{"formula": "Zr₂VS₄Te₂", "sg": "No. 8", "xc": "PBEsol+DMFT", "Sommerfeld constant [mJ/(mol K²)]": 39.510}
{"formula": "LaCo₂BC", "sg": "No. 107", "xc": "PBEsol+DMFT", "Sommerfeld constant [mJ/(mol K²)]": 5.185}
{"formula": "GdRh3C", "sg": "Pm-3m", "xc": "PBEsol+DMFT", "Sommerfeld constant [mJ/(mol K²)]": 1.505}
{"formula": "V₂NiAl₂B₂", "sg": "No. 65", "case": "-3% biaxial strain in the (001) plane", "xc": "PBEsol+DMFT", "Sommerfeld constant [mJ/(mol K²)]": 11.060}
{"formula": "NiRu₃Co₄Si₃Ge", "sg": "No. 6", "xc": "PBEsol+DMFT", "Sommerfeld constant [mJ/(mol K²)]": 28.09}
{"formula": "Hf2MnRh", "case": "(110) film, about 9 Å thick, with Ir for the outermost Mn", "xc": "PBEsol+DMFT", "Sommerfeld constant [mJ/(mol K²)]": 4.652}
{"formula": "Nb₃Pd", "case": "(010)-cut slab, about 9 Å thick ({110} on the underlying cubic axes)", "xc": "PBEsol+DMFT", "Sommerfeld constant [mJ/(mol K²)]": 11.672}
{"formula": "NbRuCoAl9", "sg": "R3", "xc": "PBEsol+DMFT", "Sommerfeld constant [mJ/(mol K²)]": 52.62}
{"formula": "beta-iron monoboride (FeB)", "sg": "No. 62", "xc": "PBEsol+DMFT", "Sommerfeld constant [mJ/(mol K²)]": 19.968, "experimental value": "Sommerfeld coefficient = 10.33 mJ/(mol K²)"}
{"formula": "Ti₃AsO₂", "sg": "No. 164", "case": "on the lattice of Ti3PO2", "xc": "PBEsol+DMFT", "Sommerfeld constant [mJ/(mol K²)]": 17.364}
{"formula": "HfFe2Al", "sg": "Fm-3m", "case": "+2% uniaxial strain along [110]", "xc": "PBEsol+DMFT", "Sommerfeld constant [mJ/(mol K²)]": 25.968}
{"formula": "ordered Ta₀.₂₅Nb₀.₇₅Fe₃", "sg": "No. 229", "xc": "PBEsol+DMFT", "Sommerfeld constant [mJ/(mol K²)]": 35.800}
{"formula": "PtRh₂Cd", "sg": "No. 65", "case": "on the lattice of PtRh2Zn", "xc": "PBEsol+DMFT", "Sommerfeld constant [mJ/(mol K²)]": 10.124}
{"formula": "Ti₂AgAl₃", "sg": "No. 194", "xc": "PBEsol+DMFT", "Sommerfeld constant [mJ/(mol K²)]": 20.724}
{"formula": "Sc3Ru2Ga", "sg": "P4/mmm", "case": "-1% biaxial strain in the (001) plane", "xc": "PBEsol+DMFT", "Sommerfeld constant [mJ/(mol K²)]": 7.620}
{"formula": "NiPt₃Ge₂", "sg": "No. 26", "xc": "PBEsol+DMFT", "Sommerfeld constant [mJ/(mol K²)]": 4.788}
{"formula": "NbSnPtS6", "sg": "R3", "xc": "PBEsol+DMFT", "Sommerfeld constant [mJ/(mol K²)]": 9.864}
{"formula": "TaVPt₆", "sg": "No. 65", "case": "+2.4% biaxial strain in the (001) plane", "xc": "PBEsol+DMFT", "Sommerfeld constant [mJ/(mol K²)]": 17.120}
{"formula": "Ti₄IrCo(110) surface", "sg": "No. 123", "case": "8.5 Å film", "xc": "PBEsol+DMFT", "Sommerfeld constant [mJ/(mol K²)]": 23.544}
{"formula": "CoCuSn₄", "sg": "No. 123", "xc": "PBEsol+DMFT", "Sommerfeld constant [mJ/(mol K²)]": 7.476}
{"formula": "molybdenum tetrachloride (MoCl₄)", "sg": "No. 12", "xc": "PBEsol+DMFT", "Sommerfeld constant [mJ/(mol K²)]": 14.120}
{"formula": "RuSi₂Al₆", "sg": "No. 189", "xc": "PBEsol+DMFT", "Sommerfeld constant [mJ/(mol K²)]": 5.940}
{"formula": "VWP₂", "sg": "No. 44", "xc": "PBEsol+DMFT", "Sommerfeld constant [mJ/(mol K²)]": 5.492}
{"formula": "TiZn", "sg": "No. 123", "xc": "PBEsol+DMFT", "Sommerfeld constant [mJ/(mol K²)]": 8.522}
{"formula": "diniobium carbide (Nb₂C)", "sg": "No. 164", "xc": "PBEsol+DMFT", "Sommerfeld constant [mJ/(mol K²)]": 2.916, "experimental value": "NbC0.5 (alloy, orthorhombic): Sommerfeld coefficient = 0.839 mJ/(mol K²)"}
{"formula": "VHfTaS₆", "sg": "No. 146", "xc": "PBEsol+DMFT", "Sommerfeld constant [mJ/(mol K²)]": 69.642}
{"formula": "PdPt₆", "sg": "No. 12", "xc": "PBEsol+DMFT", "Sommerfeld constant [mJ/(mol K²)]": 31.437}
{"formula": "Mg₃Rh₂Cu(101) surface", "sg": "No. 123", "case": "11.9 Å film", "xc": "PBEsol+DMFT", "Sommerfeld constant [mJ/(mol K²)]": 6.180}
{"formula": "BaRuIn₃", "sg": "No. 221", "xc": "PBEsol+DMFT", "Sommerfeld constant [mJ/(mol K²)]": 9.875}
{"formula": "Ni₆SnTe₂", "sg": "No. 107", "xc": "PBEsol+DMFT", "Sommerfeld constant [mJ/(mol K²)]": 19.395}
{"formula": "MnCoB2", "sg": "Pmc21", "case": "at 8 GPa", "xc": "PBEsol+DMFT", "Sommerfeld constant [mJ/(mol K²)]": 15.332}
{"formula": "Pd3Ag2Sn", "sg": "P2/m", "xc": "PBEsol+DMFT", "Sommerfeld constant [mJ/(mol K²)]": 4.410}